According to r2SCAN, BiSr2LiO (P4/mmm) has a unit cell volume of 120.2 Å³, a number of atoms in the cell of 5 and a volume per atom of 24.03 Å³. At the HSE06 level, B2AsSb (R3m) shows a unit cell volume (hexagonal axes, Z = 6) of 377.3 Å³ and a volume per atom of 15.72 Å³. At the PBEsol level, Mg2Sr2BaAs4 (C2/m) shows a unit cell volume (18 atoms) of 483.8 Å³. According to LDA, TiGe2 (I4/mmm) has a unit cell volume (6 atoms) of 91.96 Å³. At the optB88-vdW level, Bi2Te3 (P21/m) shows a unit cell volume of 369.4 Å³ and a number of atoms in the cell of 10. At the LDA level, Sc2SnSb (R-3m) shows a unit cell volume (hexagonal axes) of 282.8 Å³, a number of formula units Z of 3 and a volume per atom of 23.56 Å³. According to r2SCAN, Ru2DySi2 (I4/mmm) has a unit cell volume (10 atoms) of 164.7 Å³. At the r2SCAN level, HgHfB (P-3m1) shows a unit cell volume (6 atoms) of 93.84 Å³ and a volume per atom of 15.64 Å³. According to PBE, NbBiBa2O6 (Cmc21) has a unit cell volume (Z = 4) of 820.0 Å³. According to HSE06, ordered LiCl0.75Br0.25 (Pm-3m) has a unit cell volume of 141.9 Å³, a number of atoms in the cell of 8 and a volume per atom of 17.74 Å³. At the MACE-MPA-0 (machine-learned potential) level, ZrPt2TeSe5 (Cm) shows a unit cell volume (Z = 2) of 478.4 Å³. According to r2SCAN+U+rVV10, KMnFe2Br8 (P1) has a unit cell volume (Z = 1) of 373.0 Å³. At the r2SCAN+U level, Fr2LiMnO4 (Cmc21) shows a unit cell volume (32 atoms) of 626.2 Å³ and a volume per atom of 19.57 Å³. According to r2SCAN+rVV10, Sn2ScCsCl8 (P-3) has a unit cell volume (Z = 1) of 351.2 Å³ and a volume per atom of 29.27 Å³. At the PBEsol level, Sn2Cd2STe3 (Pmmm) shows a unit cell volume of 215.1 Å³, a number of formula units Z of 1 and a volume per atom of 26.89 Å³. At the PBEsol level, A15 Nb3Ga (Pm-3n) shows a unit cell volume (8 atoms) of 134.2 Å³.